Calculated properties

Formula; Space group; Theory; Result
Ba2OsAlS6; Fm-3m; PBEsol; volume of the conventional unit cell (Z = 4) 836.8 Å³
Ta2CoSi2; P4/mbm; PBEsol; "volume of the conventional unit cell 139.8 Å³; number of formula units Z 2"
Au2Pb; Fd-3m; r²SCAN; "volume of the conventional unit cell 521.1 Å³; number of formula units Z 8"
Sr5Al10Si14O48; P1; r²SCAN; "volume of the conventional unit cell 1050 Å³; number of atoms in the cell 77"
VRu3B; Pm-3m; r²SCAN; volume of the conventional unit cell (Z = 1) 63.65 Å³
Sc3SiO; Pm-3m; MACE-MPA-0 (machine-learned potential); "volume of the conventional unit cell 82.08 Å³; number of atoms in the cell 5; volume per atom 16.42 Å³"
Y2Mn2O7; Fd-3m; r²SCAN; "volume of the conventional unit cell 971.5 Å³; number of formula units Z 8"
Eu2Os3Ga10; P4/mbm; PBE+U; volume of the conventional unit cell (30 atoms) 534.0 Å³
WC-type niobium mononitride; -; SCAN; volume of the conventional unit cell (Z = 1) 21.54 Å³
InScO2; R-3m; LDA; "volume of the conventional unit cell (hexagonal axes) 178.8 Å³; number of formula units Z 3"
Co4Ni3; I4/mmm; r²SCAN; "volume of the conventional unit cell 149.5 Å³; number of atoms in the cell 14"
iron(III) selenate (Fe2(SeO4)3); R-3; r2SCAN+U; "volume of the conventional unit cell (hexagonal axes) 1460 Å³; number of formula units Z 6"
In5Ga3Te8; P3m1; r2SCAN+D3(BJ); "volume of the conventional unit cell 542.4 Å³; number of atoms in the cell 16; volume per atom 33.90 Å³"
TaAuCuZn; F-43m; HSE06; "volume of the conventional unit cell 246.9 Å³; number of formula units Z 4; volume per atom 15.43 Å³"
In2Ga2N3As; Pmm2; GFN1-xTB (tight binding); volume of the conventional unit cell (Z = 1) 134.3 Å³
NaAlSe2; C2; MACE-MPA-0 (machine-learned potential); volume of the conventional unit cell (Z = 4) 588.3 Å³